DFT results

- tetragonal AlZn3Ca [I4mm]: r²SCAN electrons per atom (filled shells, Zn 3d) 10, band centre from the Fermi level (filled shells, Zn 3d) -7.45 eV, electrons per atom (filled shells, Al 3p) 3.4, band centre from the Fermi level (filled shells, Al 3p) -2.41 eV
- tetragonal PtCoFe9Mn [P4mm]: MACE-MPA-0 (machine-learned potential) volume 12.2 Å³/atom